Simulation summary

formula  symmetry  system  lab value  theory  remark  result
KFeZrSe3  P21/m  -  -  r²SCAN+rVV10  -  principal EFG component Vzz at the K site -1.01 ×10²¹ V/m²; potassium electric field gradient (EFG) asymmetry parameter 0.22; absolute value of the nuclear quadrupole coupling constant of potassium 1.47 MHz; highest NQR transition frequency for K 0.741 MHz; principal EFG component Vzz at the Fe site -8.31 ×10²¹ V/m²; iron electric field gradient (EFG) asymmetry parameter 0.29
MgZrSb  P4/nmm  -  -  PET-OMAD-S (machine-learned potential)  -  elastic constant C44 28.41 GPa; ν_VRH 0.305; vL (polycrystal) 4.372 km/s; polycrystalline shear wave velocity 2.315 km/s; θD from the mean sound velocity 272.0 K
C₇Br₉N  Fdd2  -  -  MS1  doubtful: it includes the strain energy of another functional's geometry  E_f 0.19 eV/atom
WPt₇  I4/mmm  -  -  MACE-MPA-0 (machine-learned potential)  -  bulk modulus K 269 GPa
CuTi₄Se₈  P-3m1  -  -  DFT (PBEsol)  -  bulk modulus K 57 GPa
Cs6Cr2O7  P21/c  -  -  DFT (r2SCAN)  -  Weiss constant θ -180 K
Yb₂Ge  Pnma  -  -  DFT (r2SCAN)  -  ρλ figure of merit along the worst transport axis 130 ×10⁻¹⁶ Ω m²
ordered GaP₀.₂As₀.₈  I-4m2  -0.8% (001) biaxial strain  unstrained GaP0.2As0.8 (alloy, F-43m): band gap = 1.65 eV (300 K, direct, electroreflectance)  hybrid DFT (HSE06)  -  calculated lowest direct band-gap energy E_dir 1.594 eV; E_strained − E_unstrained 1.180 meV/atom; average in-plane normal stress (+ tensile, − compressive) -1.068 GPa
CoB  Pnma  -  -  DFT (PBEsol)  -  bulk modulus K 330 GPa
La₂Pd₅Si₂  P4/mmm  -  -  DFT (r2SCAN)  -  E_f -0.91 eV/atom
Mg4TeSe2S  P-4m2  at 600 K  -  r²SCAN+rVV10  -  50% thermal conductivity accumulation frequency at 100 nm grain size 59 cm-1; 90% thermal conductivity accumulation frequency at 100 nm grain size 126 cm-1
pentalithium aluminate  P2/m  -  -  SevenNet-l3i5 (machine-learned potential)  -  shear modulus (VRH average) 66.58 GPa; E_Hill 164.9 GPa; ν_VRH 0.238; vL (polycrystal) 8.675 km/s; polycrystalline shear wave velocity 5.086 km/s; θD from the mean sound velocity 835.6 K
Au₂BiScSe₄  Amm2  -  -  hybrid DFT (HSE06)  -  threshold energy for strong absorption (10 per micrometer) 1.674 eV; spectral reflectance at 589 nm 40.19 %; n at 589 nm 4.252; extinction coefficient κ (λ = 589 nm) 0.923; n at 193 nm 1.642; extinction coefficient κ (λ = 193 nm) 1.804
LaAs5  P21/m  (100) surface  -  RPBE  -  DFT-RPBE adsorption energy E_ads of C 4.25 eV
Ca3Cu2O4Br2  I4/mmm  sheet, 1 layer  -  r²SCAN+D3(BJ)-ATM  -  energy of cleavage 0.26 J/m²
bismuth oxyiodide (001) with an YMg(100) overlayer  -  -  -  r²SCAN+rVV10  -  shortest interatomic distance across the interface 3.02 Å; interface dipole Δ -2.19 eV